| Compound | Symmetry | System | Method | Splitting between majority- and minority-spin conduction band minima in r²SCAN-based G0W0 [eV] | Exchange splitting of the valence band maximum from G₀W₀ on top of r²SCAN [eV] |
|---|---|---|---|---|---|
| monoclinic FeOsO4 | P2_1/c, No. 14 | start: r²SCAN | G₀W₀@r2SCAN | 0.00 | 0.00 |